Calculated properties

compound & symmetry & theory & result \\
\hline
Ga2Se3 & C2/m & r2SCAN+rVV10 & m*h,b 0.23 m0; mh at 2° to [001] 7.7 m0 \\
BaMnPO4ClF & P2_1/c & r2SCAN+U & mh at 4° to [001] 2.5 m0; m*h,b 2.9 m0; effective hole mass along a direction tilted 4° from the normal to the b–c plane 13 m0 \\